{"compound": "AcPd₃", "space_group": "Pm-3m", "method": "r2SCAN", "cell volume V (4 atoms) [Å³]": 78.80}
{"compound": "PbCuTiO₄", "space_group": "I4mm", "method": "PBE", "volume of the conventional unit cell (Z = 2) [Å³]": 181.9}
{"compound": "Mn₂SbAs", "space_group": "P-6m2", "method": "LDA", "conventional cell volume [Å³]": 66.62, "number of formula units Z": 1}
{"compound": "La₄B₄Cl₅", "space_group": "C2/m", "method": "r2SCAN", "unit cell volume [Å³]": 577.7, "number of formula units Z": 2}
{"compound": "MnTlAs", "space_group": "P4/mmm", "method": "r2SCAN", "unit cell volume [Å³]": 284.2, "number of atoms in the cell": 12}
{"compound": "Ti₂NiAl₅", "space_group": "P2", "method": "EAM (force field)", "conventional cell volume [Å³]": 130.4, "number of atoms in the cell": 8}
{"compound": "cubic HfO₂", "method": "PET-MAD-S 1.6 (machine-learned potential)", "unit cell volume [Å³]": 129.1, "number of formula units Z": 4}
{"compound": "Heusler Co₂FeSi", "method": "SevenNet-l3i5 (machine-learned potential)", "conventional cell volume (Z = 4) [Å³]": 178.4}
{"compound": "Ca₂AlF₇", "space_group": "Pnma", "method": "r2SCAN", "unit-cell volume (Z = 4) [Å³]": 510.8}
{"compound": "Rb₄AuBr₇", "space_group": "C2/m", "method": "r2SCAN+rVV10", "unit cell volume (Z = 2) [Å³]": 899.3, "volume per atom [Å³]": 37.47}
{"compound": "Ni₅Au", "space_group": "Cmmm", "method": "r2SCAN", "conventional cell volume (12 atoms) [Å³]": 140.6}
{"compound": "Rb2PtTe2", "space_group": "Immm", "method": "r2SCAN+SOC", "unit cell volume (10 atoms) [Å³]": 353.9}
{"compound": "Ti₃Re₈Al", "space_group": "P3m1", "method": "MACE-MPA-0 (machine-learned potential)", "volume of the unit cell [Å³]": 195.8, "number of formula units Z": 1}
{"compound": "ZrHfO₄", "space_group": "Pnc2", "method": "PBEsol", "cell volume [Å³]": 146.0, "number of formula units Z": 2, "volume per atom [Å³]": 12.16}
{"compound": "Ga₂Al₂N₃As", "space_group": "Pm", "method": "PBEsol", "volume of the conventional unit cell [Å³]": 106.9, "number of atoms in the cell": 8, "volume per atom [Å³]": 13.36}
{"compound": "magnetite (Fe3O4)", "space_group": "Fd-3m", "method": "r2SCAN", "unit cell volume (Z = 8) [Å³]": 582.1, "volume per atom [Å³]": 10.40}
{"compound": "MgSO₄", "space_group": "I-4", "method": "r2SCAN", "unit cell volume [Å³]": 203.6, "number of atoms in the cell": 12, "volume per atom [Å³]": 16.96}
{"compound": "inverse perovskite Ba₃PbO", "method": "PBEsol", "volume of the conventional unit cell [Å³]": 159.9, "number of atoms in the cell": 5}
{"compound": "InGaSe₂", "space_group": "Pmn2₁", "method": "PBEsol", "volume of the unit cell (8 atoms) [Å³]": 188.4}
{"compound": "InGa₄AsSb₄", "space_group": "R3m", "method": "PBEsol", "volume of the unit cell (hexagonal axes) [Å³]": 855.8, "number of formula units Z": 3, "volume per atom [Å³]": 28.53}
{"compound": "Mg₂NiAg", "space_group": "P4/mmm", "method": "r2SCAN", "unit cell volume (Z = 1) [Å³]": 63.27}
{"compound": "CaPbSn₂Se₆", "space_group": "P4/mmm", "method": "PBEsol", "unit cell volume [Å³]": 284.1, "number of atoms in the cell": 10}
{"compound": "RbSc₃Zr₄B₁₂O₂", "space_group": "P-6m2", "method": "r2SCAN", "volume of the unit cell [Å³]": 242.4, "number of formula units Z": 1}
{"compound": "Cd3HgZn2Se6", "space_group": "Cm", "method": "PBEsol", "conventional cell volume (24 atoms) [Å³]": 627.6, "volume per atom [Å³]": 26.15}